(100)-oriented In2AgAsS2 surface in I-4m2, slab: large
functional: the study of adsorption in HSE06+D4 (starting from r²SCAN+rVV10's structures)
CO adsorption energy (HSE06+D4): -0.46 eV